Compound & Case & Functional & Remark & Lowest stable charge [e] \\
\hline
alpha-quartz SiO2 & N-Hf pair (N_O–Hf_Si) & HSE06 & shallow levels aren't counted & -1 \\